First-principles data

DFT (r2SCAN) run on BaZnS₂O₈ (P-3), for T = 300 K finished: lattice thermal conductivity within one 100 nm grain (a) = 1.6 W/(m K), lattice thermal conductivity within one 100 nm grain (b) = 1.6 W/(m K), lattice thermal conductivity within one 100 nm grain (c) = 1.2 W/(m K)
r²SCAN+rVV10 run on YLaTe₃ (Cmcm), for T = 300 K finished: lattice thermal conductivity within one 100 nm grain (a) = 1.5 W/(m K), lattice thermal conductivity within one 100 nm grain (b) = 0.71 W/(m K), lattice thermal conductivity within one 100 nm grain (c) = 1.1 W/(m K)
DFT (r2SCAN) run on GeB₄O₇ (Pmn2₁), for T = 600 K finished: lattice thermal conductivity within one 100 nm grain (a) = 4.4 W/(m K), lattice thermal conductivity within one 100 nm grain (b) = 6.0 W/(m K), lattice thermal conductivity within one 100 nm grain (c) = 5.7 W/(m K)
DFT (r2SCAN) run on ZrP₂S₆ (P4₂/m), for T = 600 K finished: lattice thermal conductivity within one 100 nm grain (a) = 0.79 W/(m K), lattice thermal conductivity within one 100 nm grain (b) = 0.79 W/(m K), lattice thermal conductivity within one 100 nm grain (c) = 0.90 W/(m K)
r²SCAN+U run on RhCo₅O₈ (R-3m), for T = 300 K finished: lattice thermal conductivity within one 100 nm grain (a) = 21 W/(m K), lattice thermal conductivity within one 100 nm grain (b) = 21 W/(m K), lattice thermal conductivity within one 100 nm grain (c) = 25 W/(m K)
r²SCAN+rVV10 run on SnS2 (R-3m), at 600 K finished: lattice thermal conductivity within one 100 nm grain (a) = 5.3 W/(m K), lattice thermal conductivity within one 100 nm grain (b) = 5.3 W/(m K), lattice thermal conductivity within one 100 nm grain (c) = 0.61 W/(m K)
r²SCAN+rVV10 run on BeMgTe₂ (Pmn2₁), for T = 600 K finished: lattice thermal conductivity within one 100 nm grain (a) = 4.4 W/(m K), lattice thermal conductivity within one 100 nm grain (b) = 3.2 W/(m K), lattice thermal conductivity within one 100 nm grain (c) = 3.2 W/(m K)
DFT (r2SCAN) run on Mg₃CaO₄ (Cmmm), for T = 300 K finished: lattice thermal conductivity within one 100 nm grain (a) = 9.7 W/(m K), lattice thermal conductivity within one 100 nm grain (b) = 9.6 W/(m K), lattice thermal conductivity within one 100 nm grain (c) = 11 W/(m K)